Computed values

tetragonal PdSn3Sr (I4mm) | r2SCAN | critical temperature Tc (Coulomb pseudopotential μ* = 0.10): 0.68 K | critical temperature Tc (Coulomb pseudopotential μ* = 0.16): 0.14 K
orthorhombic CoGa2Sr (Cmcm) | r2SCAN | average volume per atom: 20.6 A^3/atom
Nd2MoC2 (P42/mnm) | r2SCAN | molybdenum electric field gradient (Vzz): -8.01 ×10²¹ V/m² | Mo-site field-gradient asymmetry parameter: 0.57 | absolute value of eQV_zz/h at the molybdenum nucleus: 4.26 MHz | highest Mo NQR frequency: 1.21 MHz
BaPd (Cmcm), (001) surface, ending in BaPd over BaPd | r2SCAN | Δz of surface Ba (positive away from the slab center): 0.07 Å | Δz of surface Pd (positive away from the slab center): -0.28 Å
triclinic FeGaMn2O6 (P1) | r2SCAN+U | spin splitting between the valence band edges: 1.31 eV | energy separation between the spin-up and spin-down conduction band minima: 2.38 eV
TiSn4O10 (P-1), (112) surface, ending in 5 O over Ti2Sn8O10, from the bulk band edges | r2SCAN | VBM depth below vacuum: 7.80 eV
orthorhombic O15Pb5Ti4Zr (Cmm2), vacant O site (Va_O), 2b lattice site, (x, y, z) = (0, 0.5, 0.89), growth limit where this defect forms most easily | r2SCAN with HSE06 band edges (remark: further charges may be stable) | E_f(q = +2, EF = E_VBM): -1.79 eV | E_f(q = +1, EF = E_VBM): 0.73 eV
orthorhombic Pt2ScTi (Pmma) | r2SCAN | mean atoms-in-molecules (AIM) basin volume for Sc: 10.4 Å^3 | mean atoms-in-molecules (AIM) basin volume for Ti: 9.5 Å^3 | mean atoms-in-molecules (AIM) basin volume for Pt: 23.2 Å^3
CaF2-type CoSi2, dilute limit of Se doping | r2SCAN (remark: it replaces Si) | enthalpy of solution at saturation: 1.76 eV | change in volume on solute incorporation: 4.4 Å³ per solute atom
monoclinic In2La3S3Se3Y (Cm) | r2SCAN | frequency of the lowest Γ-point optical mode (negative values denote imaginary frequencies): 27.59 cm^-1
monoclinic CaIrNi (C2/m), neutral vacant Ni site (Va_Ni), periodic cell with 36 atoms | r2SCAN | average nearest-neighbor outward relaxation at the defect site: 0.070 Å | largest displacement of a host atom: 0.140 Å
trigonal F6LiPbRh (P-31c) | r2SCAN | number of 6s electrons per lead atom in filled states: 1.9 | occupied Pb 6s band center relative to the valence band maximum: -5.65 eV | number of 6p electrons per lead atom in filled states: 0.6 | occupied Pb 6p band center relative to the valence band maximum: -5.13 eV | number of 4d electrons per rhodium atom in filled states: 7.1 | occupied Rh 4d band center relative to the valence band maximum: -1.96 eV